MgMnTe2 (space group P-4m2), temperature: 300, mass of: Mg, mass: 112.4; Boltzmann equation in r²SCAN, with Mg's mass set to 112.4; mean width of the phonons, as a share of their frequency, at 300 K by the Boltzmann equation in r2SCAN, with one element's mass changed 1.19 %; share of the lattice thermal conductivity that is tunnelling between modes at 300 K by the Boltzmann equation in r2SCAN, with one element's mass changed 0.47 %; share of the heat-carrying phonons' scattering that is by four-phonon collisions at 300 K by the Boltzmann equation in r2SCAN, with one element's mass changed 20.3 %; free path beyond which half of the heat is carried at 300 K by the Boltzmann equation in r2SCAN, with one element's mass changed 197.5 nm
Tl2Ag2Mo9Se11 (space group C2/c), temperature: 300, mass of: Tl, mass: 114.8; Boltzmann equation in r²SCAN, with Tl's mass set to 114.8; mean width of the phonons, as a share of their frequency, at 300 K by the Boltzmann equation in r2SCAN, with one element's mass changed 4.88 %; share of the lattice thermal conductivity that is tunnelling between modes at 300 K by the Boltzmann equation in r2SCAN, with one element's mass changed 57.97 %; share of the heat-carrying phonons' scattering that is by four-phonon collisions at 300 K by the Boltzmann equation in r2SCAN, with one element's mass changed 24.4 %; free path beyond which half of the heat is carried at 300 K by the Boltzmann equation in r2SCAN, with one element's mass changed 1.9 nm